CoAsS (cobalt sulfarsenide) (Pmn2_1), F_S, under the most favorable growth conditions for the defect by r²SCAN with HSE06 band edges (remark: further charges may be stable) => defect formation energy of the +1 charge state for EF at the valence band edge 1.64 eV, defect formation energy of the 0 charge state for EF at the valence band edge 2.43 eV
KHg2AlBr4 (P1) by r²SCAN+rVV10 => effective hole mass along a direction 2° from the a axis 0.17 mₑ, effective mass of holes at 12° to the b-axis 2.9 mₑ, hole mass 12° off the ab-plane normal 3.9 mₑ
La1 N5 Si3 (P2_12_12_1) by r2SCAN meta-GGA => elastic constant C11 352 GPa, elastic constant C12 117 GPa, elastic constant C13 117 GPa, elastic constant C22 349 GPa, elastic constant C23 119 GPa, elastic constant C33 228 GPa
intermetallic Ti3Sn(100) surface (Pm-3m), 2 Ti termination above TiSn by r2SCAN meta-GGA => electron work function 4.04 eV